Calculated properties

hexagonal Ca3La3(BO3)5 (P63mc, hexagonal); r²SCAN; conventional cell volume 612.6 Å³; number of atoms in the cell 52
CoAu4Cu5 (P3m1); EAM (force field); conventional cell volume 142.6 Å³; number of formula units Z 1
SrMg2O3 (Immm); GGA-PBEsol; conventional cell volume (12 atoms) 145.9 Å³
monoclinic hafnium tungsten oxide HfWO4 (Pc, monoclinic); PET-MAD-S 1.6 (machine-learned potential); conventional cell volume (Z = 2) 131.3 Å³
NiBe8B (R3m); r²SCAN; conventional cell volume (hexagonal axes) 235.8 Å³; number of atoms in the cell 30
hexagonal Mg-Ni-In compound Mg2Ni3In3 (P63/mcm, hexagonal); r²SCAN; conventional cell volume (Z = 2) 265.9 Å³
tetragonal Ti2Fe2Ir2InGa (P-4m2, tetragonal); r²SCAN; conventional cell volume 117.0 Å³; number of formula units Z 1
cubic Y-Zn compound YZn2 (Fd-3m, cubic); r2SCAN+rVV10; conventional cell volume 445.0 Å³; number of atoms in the cell 24
monoclinic gallium aluminum telluride GaAlTe3 (Cc, monoclinic); r2SCANh+SOC; conventional cell volume 647.8 Å³; number of formula units Z 4
cubic Y-Hg compound YHg (Fm-3m, cubic); r²SCAN; conventional cell volume (8 atoms) 229.0 Å³
hexagonal sodium beryllium arsenide NaBeAs (P63/mmc, hexagonal); GGA-PBEsol; conventional cell volume 111.1 Å³; number of formula units Z 2; volume per atom 18.51 Å³
monoclinic Mg6Pd4ZnCdSi4 (Cm, monoclinic); SevenNet-l3i5 (machine-learned potential); conventional cell volume 547.5 Å³; number of atoms in the cell 32